First-principles data

Ca₃AlSi₃ (C2/m) by r2SCAN meta-GGA → permittivity at 633 nm (ε1) 11, permittivity at 633 nm (ε2) 13
CaPtAl₂Si (I4mm) by r2SCAN meta-GGA → permittivity at 633 nm (ε1) 12, permittivity at 633 nm (ε2) 22
ordered Fe₂NiGe₀.₅Si₀.₅ (P4̄m2) by r2SCAN meta-GGA → permittivity at 633 nm (ε1) -0.66, permittivity at 633 nm (ε2) 20
ordered Hf₁.₅Zr₀.₅Rh (P4mm) by r2SCAN meta-GGA → permittivity at 633 nm (ε1) 6.3, permittivity at 633 nm (ε2) 25
CaLa₃Cu₄ (P4/mmm) by r2SCAN meta-GGA → permittivity at 633 nm (ε1) -0.70, permittivity at 633 nm (ε2) 12
La₆SiSe₂S₃ (C2/m) by r2SCAN+rVV10 → permittivity at 633 nm (ε1) 0.63, permittivity at 633 nm (ε2) 5.4
Pd₆Zn₅Sb (Cmmm) by r2SCAN meta-GGA → permittivity at 633 nm (ε1) -6.9, permittivity at 633 nm (ε2) 8.7
AgGa8Al5 (I-4) by r2SCAN meta-GGA → permittivity at 633 nm (ε1) -31, permittivity at 633 nm (ε2) 41
InRh₄Te₈ (F4̄3m) by r2SCAN+rVV10 → permittivity at 633 nm (ε1) 8.8, permittivity at 633 nm (ε2) 14
La₄Ni₂Ag₅ (P2/m) by r2SCAN meta-GGA → permittivity at 633 nm (ε1) -4.0, permittivity at 633 nm (ε2) 16
Y₄Pd₂Cu (R3̄m) by r2SCAN meta-GGA → permittivity at 633 nm (ε1) -4.5, permittivity at 633 nm (ε2) 7.7
TiPd₈ (I4/mmm) by r2SCAN meta-GGA → permittivity at 633 nm (ε1) -8.7, permittivity at 633 nm (ε2) 30